Simulation summary

formula  symmetry  system  theory  remark  result
Ag1 La4 Pd1  P4/mcc  -  r²SCAN  -  cohesive energy 4.13 eV/atom; density 6.97 g/cm³
ordered NiIn0.5Al0.5  P4/mmm  -  r²SCAN  -  reflectance (450 nm) 45 %; reflectance (550 nm) 48 %; reflectance (633 nm) 39 %; reflectance (650 nm) 39 %
BaSrO2  R-3m  interstitial O  r²SCAN with HSE06 band edges  -  zero phonon line (hole capture at charge -2) 2.16 eV; relaxation energy (hole capture at charge -2) 1.19 eV; mean phonon energy (hole capture at charge -2) 25 meV; lower bound on the Huang Rhys factor (hole capture at charge -2) 47.9; classical barrier to nonradiative capture (hole capture at charge -2) 0.20 eV; emission peak if radiative (hole capture at charge -2) 0.97 eV
Ba2 O10 P2 U1  C2/m  -  r²SCAN  elastically unstable  density 5.19 g/cm³
Cd2 Hg1 Se1 Te2  I-4m2  wavelength: 850, thickness: 600, diameter: 5, bias: 1.2, gap: HSE06, bands: hse06  AMSET (on HSE06's bands)  -  mobility of electrons in the photodiode 959.6 cm²/(V s); mobility of holes in the photodiode 66.9 cm²/(V s)
ordered Hg0.25Zn0.75S  P-43m  -  r²SCAN  -  mean phonon frequency (Hg) 63 cm-1; mean phonon frequency (Zn) 145 cm-1; mean phonon frequency (S) 266 cm-1
B4 Mn3 O12 Pb1  R32  -  r²SCAN+U  -  plasma frequency 1.16 eV; rms Fermi velocity 1.80 ×10⁵ m/s; resistivity times mean free path 66.6 ×10⁻¹⁶ Ω m²; lowest plasma frequency 1.05 eV; highest plasma frequency 1.36 eV; resistivity times mean free path along best axis 47.9 ×10⁻¹⁶ Ω m²
Ag1 Al2 Pd1 Ta2  C2/m  in the unit cell of Ta2CuPdAl2  EAM (force field)  doubtful: it relaxed to a cell whose proportions differ from the given one's by over 8%  lowest optical phonon at the zone centre (negative if imaginary) -79.17 cm⁻¹
Bi2 Co2 Nb1 Sc1  Pmn21  -  HSE06 + spin-orbit coupling  -  undoped conductivity over relaxation time (600 K) 0.00044 ×10¹⁸ per Ω m s; undoped conductivity over relaxation time (900 K) 0.021 ×10¹⁸ per Ω m s
Cu2VAsO7  C2/c  random solid solution  r²SCAN  -  mean nearest neighbour distances (V–O) 1.72 Å; mean nearest neighbour distances (As–O) 1.69 Å
Pd1 Pt1 Ti2  Cmmm  -  EAM (force field)  -  shear modulus (Hill average) 32.49 GPa; Young's modulus (Hill average) 90.78 GPa; Poisson's ratio (Hill average) 0.397; longitudinal speed of sound in a polycrystal 4.338 km/s; transverse speed of sound in a polycrystal 1.793 km/s; elastic Debye temperature 238.2 K
BaCuSi2P3  P21/m  -  r²SCAN  -  mean on site force constant (Ba) 49 N/m; mean on site force constant (Cu) 73 N/m; mean on site force constant (Si) 227 N/m; mean on site force constant (P) 161 N/m
ZB indium phosphide  -  Mg–C defect pair (Mg(In)–C(P))  r²SCAN  -  transition level above valence band (-1/-2) 0.25 eV
BaNpO2(PO4)·H2O  P21/c  -  r²SCAN+U  -  magnetic moment 0.08 μB per atom
Ca1 Ir1 K3 O6  R-3c  -  r²SCAN  -  states at the Fermi level per eV per atom of its element (Ca 3d) 0.12; states at the Fermi level per eV per atom of its element (Ir 5d) 2.38; states at the Fermi level per eV per atom of its element (O 2p) 0.71
Co1 Dy1 Sn2  P-1  -  r²SCAN  -  vibrational free energy (50 K) 23 meV/atom; vibrational free energy (100 K) 17 meV/atom; vibrational free energy (200 K) -8 meV/atom; vibrational free energy (298 K) -45 meV/atom; vibrational free energy (600 K) -201 meV/atom; vibrational free energy (1000 K) -468 meV/atom